First-principles data

Q: What does DFT-r2SCAN give for Ba2Mg3O5 (Immm)?
A: The unit-cell volume is 285.3 Å³ and the number of atoms in the cell is 20.

Q: What does PBE+D3(BJ) give for Mg6S5Se (P3m1)?
A: The conventional cell volume (12 atoms) is 273.6 Å³.

Task: estimate the DFT-r2SCAN result for Mn3Ru3BAs2 (P-62m).
Answer: unit cell volume (Z = 1) 119.2 Å³

Q: What does r²SCAN+U+rVV10 give for MnPaI6 (C2/m)?
A: The unit cell volume is 643.4 Å³ and the number of atoms in the cell is 16.

Task: estimate the r²SCAN+rVV10 result for Al2SnAs2 (Amm2).
Answer: cell volume (Z = 8) 966.8 Å³ and volume per atom 24.17 Å³

Q: What does SCAN+rVV10 give for ScTa6Nb2 (P-3m1)?
A: The conventional cell volume is 162.0 Å³ and the number of formula units Z is 1.

Task: estimate the DFT-PBEsol result for PbHgS2 (P3m1).
Answer: unit cell volume 118.4 Å³ and number of formula units Z 1

Task: estimate the DFT-PBE result for zinc-blende GaAs (F-43m).
Answer: unit cell volume (8 atoms) 191.9 Å³ and volume per atom 23.99 Å³

Task: estimate the PET-OMat-S (machine-learned potential) result for Ga2Al2N3As (P3m1).
Answer: volume of the unit cell 107.8 Å³ and number of formula units Z 1

Task: estimate the rev-vdW-DF2 result for Ba2CoZnN (P4/mmm).
Answer: unit cell volume (Z = 1) 116.5 Å³ and volume per atom 23.30 Å³

Q: What does DFT-r2SCAN give for MgHg2Se3 (Cm)?
A: The unit cell volume (12 atoms) is 340.6 Å³.

Q: What does PET-MAD-S 1.6 (machine-learned potential) give for ordered Al0.75Ga0.25As (Pm-3m)?
A: The conventional cell volume (8 atoms) is 147.6 Å³.

Task: estimate the rVV10 result for SnCd3Se2Te2 (R3m).
Answer: unit cell volume (hexagonal axes) 661.6 Å³ and number of formula units Z 3

Task: estimate the DFT-r2SCAN result for NbTi2VS8 (P2/m) (remark: doubtful).
Answer: conventional cell volume 227.5 Å³ and number of atoms in the cell 12

Q: What does r²SCAN+rVV10 give for MgZn2N2 (P-3m1)?
A: The unit-cell volume (Z = 1) is 53.85 Å³.

Task: estimate the DFT-PBE result for CoSi (F-43m).
Answer: conventional cell volume 133.0 Å³ and number of formula units Z 4